DFT results

| formula | symmetry | functional | phonon contribution to the Helmholtz free energy (T = 50 K) [meV/atom] | phonon contribution to the Helmholtz free energy (T = 100 K) [meV/atom] | phonon contribution to the Helmholtz free energy (T = 200 K) [meV/atom] | phonon contribution to the Helmholtz free energy (T = 298 K) [meV/atom] | phonon contribution to the Helmholtz free energy (T = 600 K) [meV/atom] | phonon contribution to the Helmholtz free energy (T = 1000 K) [meV/atom] |
|---|---|---|---|---|---|---|---|---|
| MgB12C2 | Imma | r2SCAN | 133 | 133 | 131 | 127 | 91 | -1 |